First-principles data

| Crystal | Symmetry | Method | Result |
|---|---|---|---|
| YCu$_2$O$_4$ | C2/c | DFT-r2SCAN | m$_e$* at 17° from c 0.70 m_0; electron effective mass along [010] 0.93 m_0; electron eff. mass (17° off the (100) normal) 7.8 m_0 |
| C$_{14}$H$_{24}$N$_6$O$_{12}$S$_2$Zn | P-1 | r2SCAN+rVV10 | electron eff. mass (9° off the (100) normal) 8.6 m_0; conduction-band effective mass at 14° to the b direction 11 m_0; electron effective mass in a direction tilted 15 degrees from the perpendicular to the ab plane 49 m_0 |